Calculated properties

At the r²SCAN+rVV10 level, B1 cerium phosphide shows an interband ε2 (3 eV) of 10 and an interband ε2 (5 eV) of 7.2.
At the DFT-r2SCAN level, Y3Pt4In7 in C2/m shows an interband ε2 (0.5 eV) of 82, an interband ε2 (0.75 eV) of 68, an interband ε2 (1 eV) of 48, an interband ε2 (1.25 eV) of 33, an interband ε2 (1.5 eV) of 28 and an interband ε2 (2 eV) of 18.
According to DFT-r2SCAN, ScHfPt4Ge2 in Amm2 has an interband ε2 (3 eV) of 16 and an interband ε2 (5 eV) of 9.9.
At the DFT-r2SCAN level, Hf2ZrCoCu2Al3 in Amm2 shows an interband ε2 (3 eV) of 15 and an interband ε2 (5 eV) of 8.2.
At the DFT-r2SCAN level, intermetallic Ag$_{2}$Ga$_{5}$Al$_{4}$ in No. 12 shows an interband ε2 (3 eV) of 7.8 and an interband ε2 (5 eV) of 1.9.
According to DFT-r2SCAN, monoclinic BaIrO3 in C2/m has an interband ε2 (3 eV) of 1.9 and an interband ε2 (5 eV) of 4.4.
At the DFT-r2SCAN level, intermetallic Pd$_{9}$AuZn$_{2}$ in No. 123 shows an interband ε2 (3 eV) of 9.1 and an interband ε2 (5 eV) of 5.3.
At the DFT-r2SCAN level, intermetallic La$_{3}$Mg$_{3}$In$_{8}$ in No. 71 shows an interband ε2 (0.5 eV) of 62, an interband ε2 (0.75 eV) of 45, an interband ε2 (1 eV) of 48, an interband ε2 (1.25 eV) of 37, an interband ε2 (1.5 eV) of 29 and an interband ε2 (2 eV) of 27.
At the DFT-r2SCAN level, BaNi2Ge in R-3m shows an interband ε2 (3 eV) of 7.3 and an interband ε2 (5 eV) of 5.0.
According to DFT-r2SCAN, the nickel tin telluride NiSnTe in No. 31 has an interband ε2 (0.5 eV) of 20, an interband ε2 (0.75 eV) of 9.4, an interband ε2 (1 eV) of 17, an interband ε2 (1.25 eV) of 24, an interband ε2 (1.5 eV) of 37 and an interband ε2 (2 eV) of 36.
According to DFT-r2SCAN, intermetallic Mg$_{2}$PdAu in No. 123 has an interband ε2 (0.5 eV) of 76, an interband ε2 (0.75 eV) of 31, an interband ε2 (1 eV) of 23, an interband ε2 (1.25 eV) of 12, an interband ε2 (1.5 eV) of 8.6 and an interband ε2 (2 eV) of 7.7.
At the DFT-r2SCAN level, intermetallic CaZrPd$_{6}$ in No. 123 shows an interband ε2 (3 eV) of 14 and an interband ε2 (5 eV) of 7.8.
According to DFT-r2SCAN, intermetallic Sc$_{3}$Cu in No. 62 has an interband ε2 (3 eV) of 11 and an interband ε2 (5 eV) of 4.8.
At the DFT-r2SCAN level, SrRu4Sn6 in I-42m shows an interband ε2 (0.5 eV) of 46, an interband ε2 (0.75 eV) of 14, an interband ε2 (1 eV) of 11, an interband ε2 (1.25 eV) of 15, an interband ε2 (1.5 eV) of 20 and an interband ε2 (2 eV) of 14.
At the DFT-r2SCAN level, intermetallic Ni$_{9}$Ga$_{2}$Sn in No. 123 shows an interband ε2 (0.5 eV) of 39, an interband ε2 (0.75 eV) of 70, an interband ε2 (1 eV) of 75, an interband ε2 (1.25 eV) of 63, an interband ε2 (1.5 eV) of 44 and an interband ε2 (2 eV) of 24.
At the DFT-r2SCAN level, intermetallic YPdCu in No. 187 shows an interband ε2 (0.5 eV) of 37, an interband ε2 (0.75 eV) of 35, an interband ε2 (1 eV) of 39, an interband ε2 (1.25 eV) of 21, an interband ε2 (1.5 eV) of 17 and an interband ε2 (2 eV) of 12.
According to DFT-r2SCAN, intermetallic Sr$_{2}$IrZn$_{7}$ in No. 115 has an interband ε2 (0.5 eV) of 85, an interband ε2 (0.75 eV) of 56, an interband ε2 (1 eV) of 45, an interband ε2 (1.25 eV) of 27, an interband ε2 (1.5 eV) of 20 and an interband ε2 (2 eV) of 12.
At the DFT-r2SCAN level, intermetallic YSc$_{4}$Zn$_{5}$ in No. 123 shows an interband ε2 (0.5 eV) of 17, an interband ε2 (0.75 eV) of 6.0, an interband ε2 (1 eV) of 6.0, an interband ε2 (1.25 eV) of 16, an interband ε2 (1.5 eV) of 22 and an interband ε2 (2 eV) of 17.
According to DFT-r2SCAN, the manganese tungsten silicide Mn$_{2}$WSi in No. 123 has an interband ε2 (0.5 eV) of 1.8, an interband ε2 (0.75 eV) of 10, an interband ε2 (1 eV) of 25, an interband ε2 (1.25 eV) of 37, an interband ε2 (1.5 eV) of 32 and an interband ε2 (2 eV) of 35.
At the DFT-r2SCAN level, the zirconium tin phosphide Zr$_{5}$Sn$_{3}$P in No. 193 shows an interband ε2 (0.5 eV) of 36, an interband ε2 (0.75 eV) of 30, an interband ε2 (1 eV) of 30, an interband ε2 (1.25 eV) of 21, an interband ε2 (1.5 eV) of 21 and an interband ε2 (2 eV) of 22.
At the DFT-r2SCAN level, Ti$_{3}$CBi in No. 63 shows an interband ε2 (0.5 eV) of 66, an interband ε2 (0.75 eV) of 39, an interband ε2 (1 eV) of 29, an interband ε2 (1.25 eV) of 25, an interband ε2 (1.5 eV) of 21 and an interband ε2 (2 eV) of 16.
According to DFT-r2SCAN, intermetallic Ca$_{3}$Ag$_{2}$In$_{9}$ in No. 71 has an interband ε2 (0.5 eV) of 58, an interband ε2 (0.75 eV) of 45, an interband ε2 (1 eV) of 39, an interband ε2 (1.25 eV) of 50, an interband ε2 (1.5 eV) of 44 and an interband ε2 (2 eV) of 28.
According to DFT-r2SCAN, intermetallic Sc$_{2}$Fe$_{3}$Al in No. 194 has an interband ε2 (3 eV) of 13 and an interband ε2 (5 eV) of 6.8.
According to DFT-r2SCAN, intermetallic SrPdPt$_{2}$Ga$_{4}$ in No. 166 has an interband ε2 (3 eV) of 6.2 and an interband ε2 (5 eV) of 6.3.